First-principles data

CaCuPuS3 in Cmcm, orthorhombic was studied in r2SCAN, where its magnetic moment equals 0.8 μ_B/atom. Ca2NbMoO6 in P2_1/c, monoclinic was studied in r2SCAN, where its magnetic moment equals 0.0 μ_B/atom. Within r2SCAN+U, Na6NiF8 in Fm-3m, cubic is found to have a magnetic moment of 0.1 μ_B/atom. Within PBEsol+SOC, SrCuMnGe2 in I-4m2, tetragonal (under uniaxial strain of +3% in the [001] direction) is found to have a magnetic moment of 0.6 μ_B/atom. MnRu4Pb3 in I4/mmm (+1.6% biaxial strain in the (001) plane, other dimensions held) was studied in r2SCAN, where its magnetic moment equals 0.0 μ_B/atom. Within SOGGA11, In2CrTeO8 in Cmmm, orthorhombic is found to have a magnetic moment of 0.2 μ_B/atom. Within r2SCAN+rVV10, bismuthinite (Bi2S3) is found to have a magnetic moment of 0.0 μ_B/atom. Ba2RuCdO6 in Fm-3m, cubic (keeping the Ba2RuZnO6 lattice) was studied in r2SCAN, where its magnetic moment equals 0.2 μ_B/atom. Mn7Si in Fm-3m was studied in r2SCAN, where its magnetic moment equals 3.1 μ_B/atom. Within r2SCAN, RbAlF4 in P4/mbm, tetragonal is found to have a magnetic moment of 0.0 μ_B/atom. Within r2SCAN, LaCoAg in C2/m, monoclinic is found to have a magnetic moment of 0.0 μ_B/atom. K3C6O2N8H in C2/c, monoclinic was studied in r2SCAN, where its magnetic moment equals 0.0 μ_B/atom. Within r2SCAN, BaAg2IrF8 in P2/m, monoclinic ((100)-plane biaxial strain: +4.5%) is found to have a magnetic moment of 0.1 μ_B/atom. BaAl2ZrO6 in P-1, triclinic was studied in r2SCAN, where its magnetic moment equals 0.0 μ_B/atom. Within HSE06, Ti2InN in P63/mmc is found to have a magnetic moment of 0.1 μ_B/atom. Ba2FeSbO6 in Fm-3m, cubic was studied in r2SCAN-L (remark: not the ground state), where its magnetic moment equals 0.5 μ_B/atom. TiVSn2S8 in P-3m1, trigonal ((0001)-plane biaxial strain: -1.2%) was studied in PBEsol+SOC, where its magnetic moment equals 0.1 μ_B/atom. Within revPBE, CeRhIn5 in P4/mmm, tetragonal is found to have a magnetic moment of 0.1 μ_B/atom. Within r2SCAN+rVV10, C9H13ClCuN2O3 in P2_1, monoclinic is found to have a magnetic moment of 0.0 μ_B/atom. Nb4Cu3 in P6/mmm, hexagonal was studied in r2SCAN, where its magnetic moment equals 0.0 μ_B/atom. Within r2SCAN+U, CaVO2 in C2/m, monoclinic (remark: the magnetic order is undecided) is found to have a magnetic moment of 0.0 μ_B/atom. Within r2SCAN, Fe14CoCd in Cmmm (+2.4% biaxial strain in the (001) plane, other dimensions held) is found to have a magnetic moment of 2.5 μ_B/atom. Within r2SCAN+U+rVV10, MoBr2Cl2 in C2/m is found to have a magnetic moment of 0.0 μ_B/atom. RbFeSe2 in C2/c, monoclinic was studied in r2SCAN+rVV10, where its magnetic moment equals 0.0 μ_B/atom. Co2IrNi3Ga2 in P-4m2 (+1.5% biaxial strain in the (001) plane, other dimensions held) was studied in r2SCAN, where its magnetic moment equals 0.6 μ_B/atom. Cs3ScPu2Se6 in C2/m, monoclinic was studied in r2SCAN+rVV10, where its magnetic moment equals 0.8 μ_B/atom. Cd2AuPuO6 in C2/m, monoclinic was studied in r2SCAN+U, where its magnetic moment equals 0.3 μ_B/atom. In6B in Cm, monoclinic was studied in r2SCAN, where its magnetic moment equals 0.0 μ_B/atom. Within r2SCAN, ZrAuTl in P6_3/mmc, hexagonal is found to have a magnetic moment of 0.0 μ_B/atom. Within r2SCAN, ScMgCo4 in F-43m is found to have a magnetic moment of 0.9 μ_B/atom. Ta2NbO8 in Cmm2, orthorhombic was studied in r2SCAN (remark: the magnetic order is undecided), where its magnetic moment equals 0.1 μ_B/atom. Within r2SCAN, RhAl8 in I4/mmm is found to have a magnetic moment of 0.0 μ_B/atom.